First-principles data

Task: estimate the r2SCAN+U result for CoP2O6 (C2) (remark: the magnetic order is undecided).
Answer: total spin moment 0.00 μB/formula unit